According to DFT-HSE06, NbTiSrKO6 in F-43m, No. 216 has a theoretical direct band gap of 3.10 eV.
At the DFT-HSE06 level, LiAs in P21/c, No. 14 shows a theoretical direct band gap of 1.24 eV.
At the DFT-HSE06 level, GaNdBaO4 in P212121, No. 19 (remark: 4f levels left out) shows a theoretical direct band gap of 5.49 eV.
According to DFT-r2SCAN, FeBiPbS4 in P-1, No. 2 has a theoretical direct band gap of 1.27 eV.
According to DFT-HSE06, Hg3Cl2 in C2/m has a theoretical direct band gap of 1.53 eV.
According to DFT-HSE06, Cd3BO3As in R3c, No. 161 has a theoretical direct band gap of 1.69 eV.
According to DFT-HSE06, MgLiP in P4/nmm, No. 129 has a theoretical direct band gap of 2.37 eV and a ρ of 1.89 g/cm3.
According to r2SCAN+rVV10, MgNaCl3 in R3c, No. 161 has a theoretical direct band gap of 5.87 eV.